Simulation summary

When Pt2Mo-type Ni2V is calculated with r2SCAN, the volume of the unit cell (Z = 2) is 66.60 Å³ and the volume per atom is 11.10 Å³.